Calculated properties

crystal & space group & case & method & result \\
\hline
NiAs-type BeTe & - & - & PET-OMat-S (machine-learned potential) & cell volume per atom 19.6 Å^3/atom \\
PaCl5 & C2/c & - & r²SCAN+rVV10 and r²SCAN & frequency ω of the strongest infrared-active mode 346 cm-1; I$_{IR}$ of the strongest band 312 km/mol; total integrated IR intensity 1122 km/mol; highest polar LO phonon frequency 383 cm-1 \\
MgRhIn$_{2}$ & Cmcm, orthorhombic & - & DFT (r2SCAN) & unscreened plasma frequency 4.81 eV; root-mean-square Fermi velocity 6.95 ×10⁵ m/s; ρλ 15.6 ×10⁻¹⁶ Ω m²; lowest Drude plasma frequency 3.44 eV; ω$_{p}$,max 5.62 eV; ρλ product along the best axis 11.7 ×10⁻¹⁶ Ω m² \\
La$_{2}$MgIn$_{8}$ & P4/mmm, tetragonal & - & DFT (r2SCAN) & E$_{f}$ -0.44 eV atom⁻¹ \\
Sr$_{2}$MgBi$_{2}$ & Cmc2$_{1}$, orthorhombic & - & r²SCAN+rVV10 & elastic constant C$_{44}$ 15.6 GPa; elastic constant C$_{55}$ 27.0 GPa; elastic constant C$_{66}$ 30.3 GPa \\
Cs$_{3}$As$_{5}$O$_{9}$ & P31m, trigonal & - & DFT (r2SCAN) & m$_{h}$ (∥ ab) 3.0 mₑ; effective mass of holes in the c direction 11 mₑ \\
Ho(OH)3 & P63/m & holes & r²SCAN + SOC & thermoelectric power (TEP) at 600 K with doping of 1e+18 per cubic centimetre 639 uV/K; thermoelectric power (TEP) at 600 K with doping of 1e+19 per cubic centimetre 442 uV/K; thermoelectric power (TEP) at 600 K with doping of 1e+20 per cubic centimetre 252 uV/K; thermoelectric power (TEP) at 600 K with doping of 1e+21 per cubic centimetre 116 uV/K \\
Rb$_{4}$Mg$_{3}$H$_{10}$ & Cmce, orthorhombic & p-type carriers & r²SCAN + SOC & highest power factor normalised by the relaxation time at 300 K 10 ×10¹⁰ W/(m K² s); highest power factor normalised by the relaxation time at 600 K 15 ×10¹⁰ W/(m K² s) \\
Ba2In2SnBi4 & C2/m & 119Sn Mössbauer spectrum & r²SCAN+rVV10 & Sn IS vs. CaSnO$_{3}$ or SnO$_{2}$ 3.14 mm/s; quadrupole splitting ΔE$_{Q}$ of Sn 0.87 mm/s; main component V$_{zz}$ of the EFG tensor at Sn -10.4 ×10²¹ V/m²; EFG asymmetry parameter η at the Sn site 0.25 \\
Y$_{2}$CoNiZn & Imm2, orthorhombic & - & DFT (r2SCAN) & minimum cobalt–nickel bond distance d$_{min}$ 2.32 Å; minimum nickel–zinc bond distance d$_{min}$ 2.59 Å; minimum yttrium–nickel bond distance d$_{min}$ 2.78 Å \\
CrBiSe$_{2}$ & R$\bar{3}$m, rhombohedral & - & hybrid DFT (HSE06) & calculated electronic band gap 0.00 eV \\
Al$_{2}$VO$_{4}$ & P4$_{1}$22, tetragonal & (110) slab & r²SCAN+U & surface ionization potential (IP) 3.83 eV \\
KNbWO$_{6}$ & F$\bar{4}$3m, cubic & - & r²SCANh & calculated smallest direct gap 2.18 eV; calculated E$_{g}$ (with SOC) 2.06 eV; D$_{calc}$ 5.81 g/cm³; E$_{hull}$ (compound itself excluded from the hull) 65 meV atom⁻¹ \\
Mo$_{3}$Cr$_{2}$ & P4/mmm, tetragonal & - & DFT (PBEsol) & cell volume per atom 13.7 Å^3/atom \\
IrCs$_{2}$I$_{2}$Cl$_{4}$ & No. 139 & - & r²SCAN+rVV10 & saturation magnetisation μ_0M_s 0.041 T; spin polarisation at the Fermi level -99 % \\
SrIrTeO$_{6}$ & P$\bar{3}$1c, trigonal & - & DFT (r2SCAN) & m$_{e}$* in the ab plane 8.7 mₑ \\